First-principles data

Crystal & Space group & System & Functional & Remark & Result \\
\hline
RbLiThS3 & Cmcm & Li migration by the vacancy mechanism, charge: 1, path: the easiest & HSE06 on a learned potential's paths & - & migration barrier E$_{m}$ 1.49 eV \\
orthorhombic yttrium fluoride & #62 & interstitial Ta (Ta$_\text{i}$) diffusion, charge state +5 & HSE06 & The lowest form's or the saddle's largest moves, in the smaller cell and then in HSE06, add up to over 0.8 Å, so HSE06's value is less sure & migration energy along [0 1 0] 1.58 eV \\
HfSiO4 & - & S migration by the vacancy mechanism, zircon-type, on O's site, paired with a vacancy of O, charge 0 & RPA+ on r2SCAN's orbitals & At the highest saddle the closed shell isn't the lowest electronic state; this method missed its lab check & 3D migration barrier 4.28 eV \\
zinc-blende ZnS & #216 & interstitial Br (Br$_\text{i}$) diffusion, charge state -1 & HSE06 & - & 3D migration barrier 0.38 eV \\
zinc-blende cadmium telluride & - & interstitial B (B$_\text{i}$) diffusion, charge state +3 & RPA+ on HSE06's orbitals & this method missed its lab check & 3D migration barrier 1.09 eV \\
La2O3 & P-3m1 & N migration by the vacancy mechanism, hexagonal, on O's site, paired with a vacancy of O, charge -1 & r2SCAN & At the highest saddle the closed shell isn't the lowest electronic state & migration barrier in the (0 0 1) plane 1.85 eV; highest transition-state energy among solute hops 1.85 eV; upper bound to the energy barrier for migration in three dimensions 2.02 eV \\
rhombohedral lanthanum aluminate & #167 & interstitial In (In$_\text{i}$) diffusion, charge state +3 & r2SCAN & The lowest form distorts the whole of the smaller supercell, so paths through it had only the larger one's lighter search & 3D migration barrier 1.32 eV \\
SiO2 & P3221 & Pd migration by the interstitial mechanism, α-quartz, charge +1, unpaired electrons: 1 & HSE06 & - & migration energy along [0 0 1] 0.39 eV \\
InP & - & Mg migration by the vacancy mechanism, zinc-blende, on In's site, paired with a vacancy of In, charge -4 & r2SCAN & The guest and the vacancy have formal charges of one sign, so they may repel, and be kept together only by the definition; In r2SCAN a form with the empty site further from the guest, or the host further rearranged, lies up to 0.2 eV below the lowest compact form; this method missed its lab check & 3D migration barrier 1.62 eV \\
Ta2AlC MAX phase & P63/mmc & Al migration by the vacancy mechanism, path: the easiest & r2SCAN on a learned potential's paths & - & migration barrier E$_{m}$ 0.64 eV \\
α-quartz germanium dioxide & #152 & interstitial Ti (Ti$_\text{i}$) diffusion, charge state +4 & r2SCAN & - & migration energy along [0 0 1] 1.16 eV; upper bound to the energy barrier for migration in three dimensions 1.47 eV \\
rhombohedral yttrium oxyfluoride & - & interstitial H (H$_\text{i}$) diffusion, charge state +1 & CCSD(T) embedded in RPA+ & this method missed its lab check & migration barrier in the (0 0 1) plane 0.42 eV \\